Computed values

## Ca2PtPd [Fm-3m]
LDA results
unit cell volume: 315.1 Å³
number of formula units Z: 4

## RbHgF [P4/nmm]
SCAN results
unit cell volume: 156.6 Å³
number of atoms in the cell: 6

## YTiB4 [Immm]
r2SCAN results
unit cell volume (Z = 2): 124.2 Å³

## Ba₂MgSeO₆ [Fm3̄m, cubic]
LDA results
unit cell volume: 487.7 Å³
number of atoms in the cell: 40

## FeCoIr₆ intermetallic [P4/mmm, tetragonal]
r2SCAN results
unit cell volume: 109.4 Å³
number of formula units Z: 1

## iridium silicide IrSi [P2₁3, cubic]
r2SCAN results
unit cell volume: 106.0 Å³
number of formula units Z: 4

## CuSn4 [P3121]
r2SCAN results
unit cell volume (Z = 3): 366.8 Å³

## HLuO₂ [Pmn2₁, orthorhombic]
PBEsol results
unit cell volume (Z = 2): 85.24 Å³

## C₆H₈N₂O₃ [C2/c, monoclinic]
HSE06+D3(BJ) results
unit cell volume: 1384 Å³
number of formula units Z: 8

## t-HfO₂
PET-MAD-S 1.6 (machine-learned potential) results
unit cell volume (6 atoms): 66.70 Å³

## Ti₈In intermetallic [I4/mmm, tetragonal]
r2SCAN+rVV10 results
unit cell volume: 316.0 Å³
number of formula units Z: 2

## Zn₂TeSe [P4̄m2, tetragonal]
HSE06+D3 results
unit cell volume: 99.16 Å³
number of atoms in the cell: 4

## beryllium mercury telluride BeHg₂Te₃ [Cmc2₁, orthorhombic]
PBEsol results
unit cell volume: 707.8 Å³
number of formula units Z: 4
volume per atom: 29.49 Å³

## Cu₂Pd₈Pt intermetallic [C2/m, monoclinic]
PBEsol results
unit cell volume: 309.1 Å³
number of atoms in the cell: 22
volume per atom: 14.05 Å³

## TiWCo₂ intermetallic [P4/mmm, tetragonal]
MACE-MPA-0 (machine-learned potential) results
unit cell volume: 52.12 Å³
number of formula units Z: 1

## NaBaHfBiO₆ [F4̄3m, cubic]
CHGNet 0.3.0 (machine-learned potential) results
unit cell volume (Z = 4): 593.1 Å³

## pyrite-type SiO₂ [Pa3̄, cubic]
PBEsol results
unit cell volume (Z = 4): 88.23 Å³

## hcp Cu
PBE results
unit cell volume: 24.40 Å³
number of atoms in the cell: 2

## Tl3SbS3 [R3m]
PBEsol results
unit cell volume (hexagonal axes): 561.2 Å³
number of atoms in the cell: 21

## Al2Cu [P4/mmm]
LDA results
unit cell volume: 46.21 Å³
number of formula units Z: 1

## Ti₅InGa₃ intermetallic [P6₃/mcm, hexagonal]
r2SCAN results
unit cell volume (18 atoms): 298.4 Å³

## C8H4N2O2 [P21/c]
r2SCAN+rVV10 results
unit cell volume: 311.7 Å³
number of atoms in the cell: 32
volume per atom: 9.740 Å³

## HoFe₅Al₇ intermetallic [Imm2, orthorhombic]
r2SCAN results
unit cell volume (Z = 2): 375.2 Å³

## RbCrTiV₂O₈ [Cm, monoclinic]
r2SCAN+U results
unit cell volume (Z = 2): 298.0 Å³